{"formula": "WNi14Ge", "sg": "P4/mmm", "xc": "r²SCAN", "W 5d projected DOS at the Fermi level (states/eV per W atom)": 0.71, "Ni 3d projected DOS at the Fermi level (states/eV per Ni atom)": 1.15, "Ge 4s projected DOS at the Fermi level (states/eV per Ge atom)": 0.049, "Ge 4p projected DOS at the Fermi level (states/eV per Ge atom)": 0.18}
{"formula": "Ca2Zn5Si3", "sg": "P-4m2", "xc": "r²SCAN", "Ca 3d projected DOS at the Fermi level (states/eV per Ca atom)": 0.39, "Zn 3d projected DOS at the Fermi level (states/eV per Zn atom)": 0.008, "Si 3p projected DOS at the Fermi level (states/eV per Si atom)": 0.23}
{"formula": "La3Ni2Ga3", "sg": "C2/m", "xc": "r²SCAN", "La 5d projected DOS at the Fermi level (states/eV per La atom)": 0.84, "La 4f projected DOS at the Fermi level (states/eV per La atom)": 0.093, "Ni 3d projected DOS at the Fermi level (states/eV per Ni atom)": 0.43, "Ga 4s projected DOS at the Fermi level (states/eV per Ga atom)": 0.041, "Ga 4p projected DOS at the Fermi level (states/eV per Ga atom)": 0.41}
{"formula": "YPt7Bi2P2", "sg": "I4/mmm", "xc": "r²SCAN", "Y 4d projected DOS at the Fermi level (states/eV per Y atom)": 0.092, "Pt 5d projected DOS at the Fermi level (states/eV per Pt atom)": 0.18, "Bi 6s projected DOS at the Fermi level (states/eV per Bi atom)": 0.037, "Bi 6p projected DOS at the Fermi level (states/eV per Bi atom)": 0.42, "P 3p projected DOS at the Fermi level (states/eV per P atom)": 0.32}
{"formula": "ScRh5In4", "sg": "P4/mmm", "xc": "r²SCAN", "Sc 3d projected DOS at the Fermi level (states/eV per Sc atom)": 0.30, "Rh 4d projected DOS at the Fermi level (states/eV per Rh atom)": 0.67, "In 5s projected DOS at the Fermi level (states/eV per In atom)": 0.021, "In 5p projected DOS at the Fermi level (states/eV per In atom)": 0.24}
{"formula": "Mg4Zn3", "sg": "I4/mmm", "xc": "r²SCAN", "Zn 3d projected DOS at the Fermi level (states/eV per Zn atom)": 0.005}
{"formula": "La2MgRuC", "sg": "P4/mmm", "xc": "r²SCAN", "La 5d projected DOS at the Fermi level (states/eV per La atom)": 0.72, "La 4f projected DOS at the Fermi level (states/eV per La atom)": 0.067, "Ru 4d projected DOS at the Fermi level (states/eV per Ru atom)": 0.41, "C 2p projected DOS at the Fermi level (states/eV per C atom)": 0.081}
{"formula": "SrCo3Ge2", "sg": "P63/mmc", "xc": "r²SCAN", "Sr 4d projected DOS at the Fermi level (states/eV per Sr atom)": 0.34, "Co 3d projected DOS at the Fermi level (states/eV per Co atom)": 0.69, "Ge 4s projected DOS at the Fermi level (states/eV per Ge atom)": 0.018, "Ge 4p projected DOS at the Fermi level (states/eV per Ge atom)": 0.25}
{"formula": "Mg5Pd6Pt", "sg": "Immm", "xc": "r²SCAN", "Pd 4d projected DOS at the Fermi level (states/eV per Pd atom)": 0.13, "Pt 5d projected DOS at the Fermi level (states/eV per Pt atom)": 0.42}
{"formula": "HfTa2Se6", "sg": "C2/m", "xc": "r²SCAN+rVV10", "Hf 5d projected DOS at the Fermi level (states/eV per Hf atom)": 0.28, "Ta 5d projected DOS at the Fermi level (states/eV per Ta atom)": 1.44, "Se 4p projected DOS at the Fermi level (states/eV per Se atom)": 0.20}
{"formula": "V6CS2", "sg": "C2/m", "xc": "r²SCAN", "V 3d projected DOS at the Fermi level (states/eV per V atom)": 0.87, "C 2p projected DOS at the Fermi level (states/eV per C atom)": 0.052, "S 3p projected DOS at the Fermi level (states/eV per S atom)": 0.077}
{"formula": "ZrRhPdPt", "sg": "Pmmm", "xc": "r²SCAN", "Zr 4d projected DOS at the Fermi level (states/eV per Zr atom)": 0.23, "Rh 4d projected DOS at the Fermi level (states/eV per Rh atom)": 1.25, "Pd 4d projected DOS at the Fermi level (states/eV per Pd atom)": 0.77, "Pt 5d projected DOS at the Fermi level (states/eV per Pt atom)": 0.77}
{"formula": "Ba2NiO4", "sg": "I4/mmm", "xc": "r²SCAN+U", "Ba 5d projected DOS at the Fermi level (states/eV per Ba atom)": 0.040, "Ni 3d projected DOS at the Fermi level (states/eV per Ni atom)": 0.092, "O 2p projected DOS at the Fermi level (states/eV per O atom)": 0.76}
{"formula": "HfNbSn", "sg": "P4/nmm", "xc": "r²SCAN", "Hf 5d projected DOS at the Fermi level (states/eV per Hf atom)": 0.54, "Nb 4d projected DOS at the Fermi level (states/eV per Nb atom)": 0.61, "Sn 5s projected DOS at the Fermi level (states/eV per Sn atom)": 0.005, "Sn 5p projected DOS at the Fermi level (states/eV per Sn atom)": 0.083}
{"formula": "HfMnAl", "sg": "Imma", "xc": "r²SCAN", "Hf 5d projected DOS at the Fermi level (states/eV per Hf atom)": 1.06, "Mn 3d projected DOS at the Fermi level (states/eV per Mn atom)": 0.57, "Al 3p projected DOS at the Fermi level (states/eV per Al atom)": 0.23}
{"formula": "Sc6Mn2Zn", "sg": "Immm", "xc": "r²SCAN", "Sc 3d projected DOS at the Fermi level (states/eV per Sc atom)": 0.90, "Mn 3d projected DOS at the Fermi level (states/eV per Mn atom)": 0.58, "Zn 3d projected DOS at the Fermi level (states/eV per Zn atom)": 0.016}
{"formula": "Ca4Mg3", "sg": "P6/mmm", "xc": "r²SCAN", "Ca 3d projected DOS at the Fermi level (states/eV per Ca atom)": 0.77}
{"formula": "ordered Sr0.8Ca0.2FeO3", "sg": "P4/m", "xc": "r²SCAN+U", "Sr 4d projected DOS at the Fermi level (states/eV per Sr atom)": 0.002, "Ca 3d projected DOS at the Fermi level (states/eV per Ca atom)": 0.001, "Fe 3d projected DOS at the Fermi level (states/eV per Fe atom)": 0.10, "O 2p projected DOS at the Fermi level (states/eV per O atom)": 0.12}
{"formula": "La2ZrPt3Ge4", "sg": "P-4m2", "xc": "r²SCAN", "La 5d projected DOS at the Fermi level (states/eV per La atom)": 0.42, "La 4f projected DOS at the Fermi level (states/eV per La atom)": 0.077, "Zr 4d projected DOS at the Fermi level (states/eV per Zr atom)": 0.86, "Pt 5d projected DOS at the Fermi level (states/eV per Pt atom)": 0.24, "Ge 4s projected DOS at the Fermi level (states/eV per Ge atom)": 0.035, "Ge 4p projected DOS at the Fermi level (states/eV per Ge atom)": 0.26}
{"formula": "Y6Al2CN", "sg": "Fm-3m", "xc": "r²SCAN", "Y 4d projected DOS at the Fermi level (states/eV per Y atom)": 0.44, "Al 3p projected DOS at the Fermi level (states/eV per Al atom)": 0.017, "C 2p projected DOS at the Fermi level (states/eV per C atom)": 0.026, "N 2p projected DOS at the Fermi level (states/eV per N atom)": 0.019}
{"formula": "Mn2CoRu", "sg": "P4/mmm", "xc": "r²SCAN", "Mn 3d projected DOS at the Fermi level (states/eV per Mn atom)": 0.37, "Co 3d projected DOS at the Fermi level (states/eV per Co atom)": 0.23, "Ru 4d projected DOS at the Fermi level (states/eV per Ru atom)": 0.94}
{"formula": "BaAu2SbAs", "sg": "P21/m", "xc": "r²SCAN+rVV10", "Ba 5d projected DOS at the Fermi level (states/eV per Ba atom)": 0.21, "Au 5d projected DOS at the Fermi level (states/eV per Au atom)": 0.16, "Sb 5s projected DOS at the Fermi level (states/eV per Sb atom)": 0.015, "Sb 5p projected DOS at the Fermi level (states/eV per Sb atom)": 0.53, "As 4s projected DOS at the Fermi level (states/eV per As atom)": 0.044, "As 4p projected DOS at the Fermi level (states/eV per As atom)": 0.60}
{"formula": "Mg2Zn15Ga2", "sg": "R-3m", "xc": "r²SCAN", "Zn 3d projected DOS at the Fermi level (states/eV per Zn atom)": 0.007, "Ga 4s projected DOS at the Fermi level (states/eV per Ga atom)": 0.069, "Ga 4p projected DOS at the Fermi level (states/eV per Ga atom)": 0.38}
{"formula": "La3Mg2Sb6", "sg": "C2/m", "xc": "r²SCAN+rVV10", "La 5d projected DOS at the Fermi level (states/eV per La atom)": 0.12, "La 4f projected DOS at the Fermi level (states/eV per La atom)": 0.040, "Sb 5s projected DOS at the Fermi level (states/eV per Sb atom)": 0.014, "Sb 5p projected DOS at the Fermi level (states/eV per Sb atom)": 0.13}